First-principles data

AgPtAuO2 (P2/m) was studied in r2SCAN (remark: the magnetic order is undecided), where its absolute value of the spin polarization at EF equals 26 %.

Mn₂Co (P3̄m1) was studied in optPBE-vdW (remark: doubtful), where its magnetization M equals 1.61 μ_B/atom.

BaGa(BO₃)F₂ (P6̄2c) was studied in r2SCAN, where its phonon thermal conductivity κph in the direction where it is highest, from the Boltzmann equation with r2SCAN at 300 K equals 2.56 W/(m·K).

Within r²SCAN with spin–orbit coupling, hole carriers in PtSnS (Pca2₁) (remark: The undoped crystal's own electrons and holes change the coefficient by 10 μV/K or more up to 10¹⁹ per cm³ at 900 K, and the second set's often at heavier doping and lower temperature too. Those values hang on the gap, and on giving electrons and holes the same relaxation time. r2SCAN usually makes a gap too narrow. HSE06 gives these bands a gap of 1.03 eV) is found to have a highest power factor normalised by the relaxation time at 300 K of 24 ×10¹⁰ W/(m K² s), a highest power factor normalised by the relaxation time at 600 K of 51 ×10¹⁰ W/(m K² s) and a highest power factor normalised by the relaxation time at 900 K of 67 ×10¹⁰ W/(m K² s).

Within r²SCAN+rVV10, K₄AuBrCl₂ (P2/m) is found to have an effective mass of electrons of 0.64 mₑ.

Within r2SCAN, Cu₁₄ZnAs (Amm2) is found to have a n(Cu 3d) per atom summed over filled states of 9.8, a Cu 3d-band center vs. EF (occupied states) of -3.07 eV, a n(Zn 3d) per atom summed over filled states of 10, a Zn 3d-band center vs. EF (occupied states) of -7.99 eV, a n(As 4s) per atom summed over filled states of 1.8 and an As 4s-band center vs. EF (occupied states) of -11.70 eV.

an ErSi/CdTe(110) stack was studied in r2SCAN, where its specific interface energy γi equals 0.01 J m⁻².

W3Ir5 (Cmmm) was studied in r2SCAN, where its closest W–Ir contact distance equals 2.73 Å and its shortest Ir–Ir bond length equals 2.75 Å.